DFT (PBEsol) gives hcp Re an electrical resistivity at 300 K of 12.3 micro-ohm cm. Experiment gives it a resistivity of 19.1 μΩ cm (hexagonal, 293 K).
DFT (r2SCAN) predicts that CaGeHNi [P4/nmm] has an electrical resistivity at 300 K of 26.4 micro-ohm cm.